## C15H9BrCl2O (P-1)
r2SCAN+rVV10 results
effective mass of electrons: 5.70 mₑ

## K2NdIO6 (Fm-3m)
r2SCAN results
effective mass of electrons: 0.48 mₑ

## Ba4Ir3TaO12 (R-3m)
r2SCAN results
effective mass of electrons: 0.87 mₑ

## Ca5Te4Se (C2/m)
LDA results
remark: doubtful
effective mass of electrons: 0.34 mₑ

## Pd2SnS6 (C2/m), on the lattice of Pd2GeS6
LDA results
effective mass of electrons: 0.61 mₑ

## Rb2ThSi3O9 (P63/m)
r2SCAN results
effective mass of electrons: 0.48 mₑ

## C32H36FeN4 (P-1)
r2SCAN+rVV10 results
effective mass of electrons: 4.50 mₑ

## FrCsAgAlCl6 (F-43m)
r2SCAN results
effective mass of electrons: 0.34 mₑ

## La2Sn2O5Se2 (I4/mmm)
r2SCAN results
effective mass of electrons: 0.18 mₑ

## SrMg2AsP (P3m1), 1 + 1 superlattice
LDA results
effective mass of electrons: 0.37 mₑ

## PbWF5 (C2/c)
r2SCAN+U results
effective mass of electrons: 0.72 mₑ

## alpha-PbO2-type germania
r2SCAN results
effective mass of electrons: 0.23 mₑ

## K5AuSb2 (R-3m)
r2SCAN+rVV10 results
effective mass of electrons: 0.80 mₑ

## C16H10O5 (Pc)
r2SCAN+rVV10 results
effective mass of electrons: 3.40 mₑ

## C7H8O2S (P21/c)
r2SCAN+rVV10 results
effective mass of electrons: 7.50 mₑ

## Li4Sr3Si2N6 (C2/m)
r2SCAN results
effective mass of electrons: 0.75 mₑ